First-principles data

crystal, symmetry, system, theory, remark, result
TiCoCsO4, "Cm, no. 8", -, DFT (r2SCAN), -, largest spin moment on one atom 2.860 μB
ZnHg4Se2Te3, "R3m, no. 160", biaxially strained by -2% in the (11-20) plane, Stillinger-Weber (force field), -, volume 29.5 Å³ per atom
GaGdGe2O7, "P21/c, no. 14", -, DFT (r2SCAN), -, quadrupole coupling size (Ga) 20.8 MHz; highest NQR line (Ga) 11.8 MHz
CuCaBaSi3, "Fmmm, no. 69", -, DFT (r2SCAN), -, interband ε2 (3 eV) 14; interband ε2 (5 eV) 7.3
CuLuPbS3, "Cmcm, no. 63", -, r²SCAN shifted to the HSE06 gap, -, calculated onset above band gap 0.36 eV; onset of direct absorption at 10 per μm 3.18 eV; direct absorption at 589 nm 0.00 per μm; efficiency of an ideal solar cell 0.5 μm thick by direct absorption 7.6 %
Al2CaGe2(10-11), "P-3m1, no. 164", "outermost layer Al, subsurface Ge", DFT (r2SCAN), -, tensile surface stress averaged over directions 0.5 N/m
SiO2, Cc, "O vacancy, site 4a at 0.44 0.44 0.02, in the growth that favours it most", r²SCAN with HSE06 band edges, "further charges may be stable; From another starting structure this defect rearranged the whole cell, so a lower form exists, its energies are upper limits, and its levels may be wrong", formation energy with Fermi level at valence band top (charge +1) -0.43 eV; formation energy with Fermi level at valence band top (charge 0) 0.96 eV
Al2GeS(110), "I-42d, no. 122", 7.9 Å thick film, EV93, -, surface ionization energy 4.64 eV
K2GeCl6, "I4/m, no. 87", -, DFT (PBEsol), doubtful, hole mass (harmonic mean over directions) 1.979 m_e
Mn3NiZn2O8, "C2/m, no. 12", -, r²SCAN+U, -, energy above hull 15 meV/atom; density 5.47 g/cm³
MgGaAl, Imma, -, DFT (r2SCAN), -, "density of states within about 0.2 eV of the Fermi level 0.337 states/eV per atom; Drude plasma energy (mean over directions) 8.618 eV; resistivity times mean free path, ρλ (mean over directions) 8.508 10⁻¹⁶ Ω m²"
1L WSSe (Se side down) supported on TiSe2, -, -, r²SCAN+rVV10, -, unrelaxed work of separation 0.285 J/m²; spacing 3.47 Å; work function of the contact 5.52 eV; change of vacuum level on adding the sheet 0.403 eV
Na3LiZr2O6, C2/m, -, DFT (r2SCAN), -, energy above hull 5 meV/atom; cohesive energy 5.61 eV/atom; density 4.12 g/cm³
Ag3Na2RbSb2, "R-3m, no. 166", -, r²SCAN+rVV10, -, energy above hull 0.0 meV/atom; cohesive energy 2.63 eV/atom; density 5.32 g/cm³; formation energy with spin-orbit coupling -0.357 eV/atom
AlAs/AlxGa1−xAs (x = 0.375) interface on GaAs(110), -, -, HSE06 + spin-orbit coupling, -, electron barrier from the first layer into the second 0.206 eV; hole barrier from the first layer into the second -0.364 eV; calculated first layer's gap 1.969 eV; calculated second layer's gap 1.811 eV
In2Pb2STe4, "R3m, no. 160", -, r²SCAN+rVV10, -, density of states within about 0.2 eV of the Fermi level 0.221 states/eV per atom